compound  space group  theory  remark  result
Ir4Pt4Cu5Ni  P1  hybrid DFT (HSE06)  doubtful: it includes the strain energy of another functional's geometry  alloy formation enthalpy from the C2/m parent compounds Ir$_2$Pt$_2$Cu$_3$ and Ir$_2$Pt$_2$Ni$_3$ 41.92 meV per atom
rhombohedral Sc$_2$SbSe  R-3m  DFT (LDA)  -  elastic modulus C$_{13}$ 65.83 GPa; elastic modulus C$_{33}$ 129.5 GPa; elastic modulus C$_{44}$ 72.03 GPa; Hill-averaged Poisson ratio 0.257; isotropic aggregate V$_P$ 5.180 km s⁻¹; S-wave velocity of the polycrystalline material 2.960 km s⁻¹
monoclinic C$_2$H$_{12}$Cl$_6$N$_6$Sn  C2/c  r²SCAN+rVV10  -  mean Bader charge on tin atoms 2.14 e; mean Bader charge on carbon atoms 1.87 e; mean Bader charge on nitrogen atoms -1.30 e; mean Bader charge on hydrogen atoms 0.48 e; mean Bader charge on chlorine atoms -0.63 e
trigonal chromium(III) selenide  P-31c  DFT (r2SCAN)  -  bulk elastic modulus 62 GPa